{"compound": "PdSe(100)/SrY₂O₄(100) junction", "method": "r2SCAN+rVV10 with HSE06 band edges", "valence offset (film less substrate) [eV]": 1.21, "conduction offset (film less substrate) [eV]": -3.19}
{"compound": "P63/m Ca5P3O12F(10-11) on Pnma SnS(100)", "method": "r2SCAN+rVV10 with HSE06 band edges", "valence offset (film less substrate) [eV]": -3.16, "conduction offset (film less substrate) [eV]": 3.15}
{"compound": "CaCd₂P₂(101̄1)/SrZn₂As₂(101̄1) junction", "method": "r2SCAN+rVV10 with HSE06 band edges", "valence offset (film less substrate) [eV]": -0.46, "conduction offset (film less substrate) [eV]": 0.07}
{"compound": "R3c BaB2O4(11-20) on R-3m Bi2Te2S(0001)", "method": "r2SCAN+rVV10 with HSE06 band edges", "valence offset (film less substrate) [eV]": -1.99}